Calculated properties

At the PBEsol level, AgCuLa2O8Sr2 (Amm2) shows a unit cell volume (28 atoms) of 381.8 Å³.